Calculated properties

| formula | space group | system | theory | remark | result |
|---|---|---|---|---|---|
| B2AsN | P-4m2 | +1% biaxial strain in the (001) plane | hybrid DFT (HSE06) | - | lowest ω_opt(Γ) (< 0 if imaginary) 331.3 cm⁻¹ |
| CsInZrF₆ (cesium indium zirconium fluoride) | C2, No. 5 | - | DFT (PBEsol) | - | lowest ω_opt(Γ) (< 0 if imaginary) -26.13 cm⁻¹; mean electronic dielectric constant ε∞ 2.326; directionally averaged long-wavelength refractive index 1.525 |
| Mg4Rh3Ni | R-3m | - | PET-OMat-S (machine-learned potential) | - | lowest ω_opt(Γ) (< 0 if imaginary) 95.82 cm⁻¹ |
| ScZrGe2As2 | P4mm | - | DFT (r2SCAN) | - | lowest ω_opt(Γ) (< 0 if imaginary) 70.27 cm⁻¹ |
| YScInN₃ (yttrium scandium indium nitride) | Imm2, No. 44 | - | DFT (r2SCAN) | - | lowest ω_opt(Γ) (< 0 if imaginary) 123.5 cm⁻¹; orientation-averaged phonon thermal conductivity at 300 K 8.753 W/m-K; average κL at 300 K (isotopically pure) 8.756 W/m-K |
| Ti₂Co intermetallic | I4/mmm, No. 139 | - | PET-OMat-S (machine-learned potential) | - | lowest ω_opt(Γ) (< 0 if imaginary) 179.7 cm⁻¹ |
| Ag₂ZnZrTe₄ (silver zinc zirconium telluride) | I4̄, No. 82 | - | SevenNet-l3i5 (machine-learned potential) | - | lowest ω_opt(Γ) (< 0 if imaginary) 19.91 cm⁻¹ |
| TaWMo₂S₈ (tantalum tungsten molybdenum sulfide) | P3m1, No. 156 | biaxial ε∥ = +1.5%, (0001) plane | GFN1-xTB (tight binding) | doubtful: it relaxed to a cell whose proportions differ from the given one's by over 8% | lowest ω_opt(Γ) (< 0 if imaginary) 13.27 cm⁻¹ |